DFT results

We ran r2SCAN+rVV10 on TlLaTeS in R-3m and found that its volume of the conventional unit cell (hexagonal axes, Z = 6) is 796.3 Å³.

When CoGa2TiO6 in Ibca is calculated with r2SCAN+U, the volume of the conventional unit cell is 821.6 Å³ and the number of atoms in the cell is 80.

When MgPt in P213 is calculated with DFT-PBEsol, the volume of the conventional unit cell is 127.3 Å³ and the number of formula units Z is 4.

When FrAuSe in Cmcm is calculated with DFT (r2SCAN), the volume of the conventional unit cell (12 atoms) is 504.2 Å³ and the volume per atom is 42.01 Å³.

We ran DFT (r2SCAN) on HfCuGaAl in Pmmm and found that its volume of the conventional unit cell (4 atoms) is 62.76 Å³ and its volume per atom is 15.69 Å³.

We ran DFT-PBE on WO3 in P4/nmm and found that its volume of the conventional unit cell (8 atoms) is 114.7 Å³.

We ran PBE+SOC on CsF in F-43m and found that its volume of the conventional unit cell (Z = 4) is 286.3 Å³.

When Ba2PbOsO6 in P-1 is calculated with DFT (r2SCAN), the volume of the conventional unit cell (10 atoms) is 158.9 Å³ and the volume per atom is 15.89 Å³.

When IrCo4Ni2 in R3m is calculated with PET-OMat-S (machine-learned potential), the volume of the conventional unit cell (hexagonal axes, 21 atoms) is 244.1 Å³ and the volume per atom is 11.62 Å³.

We ran DFT (r2SCAN) on Sr2AsF in Pmmn and found that its volume of the conventional unit cell is 214.1 Å³ and its number of formula units Z is 2.

We ran MACE-MPA-0 (machine-learned potential) on TiWAl in Fmm2 and found that its volume of the conventional unit cell is 574.4 Å³ and its number of atoms in the cell is 36.

We ran rVV10 on C6H10INO2 in P-1 (remark: doubtful: the cell isn't fully relaxed) and found that its volume of the conventional unit cell is 394.5 Å³ and its number of formula units Z is 2.

We ran DFT (LDA) on chalcopyrite AgGaSe2 in I-42d and found that its volume of the conventional unit cell (Z = 4) is 375.6 Å³.

We ran DFT (r2SCAN) on Ho2Pd6Be in Fm-3m and found that its volume of the conventional unit cell (36 atoms) is 580.0 Å³ and its volume per atom is 16.11 Å³.

When AgCNSe in Pnnm is calculated with hybrid DFT (HSE06), the volume of the conventional unit cell (16 atoms) is 386.5 Å³.

We ran PBE+U on TiSnSi2O8 in P-4m2 and found that its volume of the conventional unit cell (Z = 1) is 264.5 Å³.

When ThSi2-type BaGe2 is calculated with DFT-PBEsol, the volume of the conventional unit cell (Z = 4) is 325.2 Å³ and the volume per atom is 27.10 Å³.

When Heusler Fe2VSi is calculated with DFT-PBE, the volume of the conventional unit cell is 178.9 Å³, the number of atoms in the cell is 16 and the volume per atom is 11.18 Å³.

When Ag2VAsO6 in P-1 is calculated with SevenNet-l3i5 (machine-learned potential), the volume of the conventional unit cell is 281.1 Å³, the number of atoms in the cell is 20 and the volume per atom is 14.06 Å³.

When Ce6OsBr10 in P-1 is calculated with r2SCAN+U, the volume of the conventional unit cell is 613.5 Å³, the number of atoms in the cell is 17 and the volume per atom is 36.09 Å³.

When TaVSe5 in I4mm is calculated with DFT-PBEsol, the volume of the conventional unit cell (14 atoms) is 505.7 Å³ and the volume per atom is 36.12 Å³.

When Ta2VCo2Ru in C2/m is calculated with WC, the volume of the conventional unit cell is 162.8 Å³ and the number of atoms in the cell is 12.

We ran DFT-PBEsol on MgHf2C in R-3m and found that its volume of the conventional unit cell (hexagonal axes) is 211.7 Å³ and its number of formula units Z is 3.

When BaIn2SiTeS5 in P31 is calculated with HSE06+D3, the volume of the conventional unit cell is 771.0 Å³ and the number of atoms in the cell is 30.

We ran DFT-PBEsol on Mg6HfO8 in Fm-3m and found that its volume of the conventional unit cell is 629.6 Å³ and its number of formula units Z is 4.

We ran DFT (r2SCAN) on Sr5Be10Sc4O21 in Imm2 and found that its volume of the conventional unit cell is 861.6 Å³ and its number of atoms in the cell is 80.

We ran MACE-MPA-0 (machine-learned potential) on Ir2ZnB2 in I4/mmm and found that its volume of the conventional unit cell is 112.9 Å³ and its number of atoms in the cell is 10.

When 3C-AlN is calculated with MEAM (force field), the volume of the conventional unit cell (8 atoms) is 83.17 Å³ and the volume per atom is 10.40 Å³.

When HfGe2SiO8 in Immm is calculated with DFT-PBE, the volume of the conventional unit cell (24 atoms) is 245.4 Å³.

We ran r2SCAN+D3(BJ) on ZrTiS6 in Pm and found that its volume of the conventional unit cell is 157.2 Å³, its number of formula units Z is 1 and its volume per atom is 19.65 Å³.

We ran rVV10 on SbAsTeSe2 in Cm and found that its volume of the conventional unit cell (20 atoms) is 579.2 Å³ and its volume per atom is 28.96 Å³.

We ran DFT-PBEsol on rutile (TiO2) and found that its volume of the conventional unit cell (Z = 2) is 61.82 Å³.